DFT results

1. Y2Co2In3 (C2/m, no. 12): DFT (r2SCAN) bulk modulus B0 74 GPa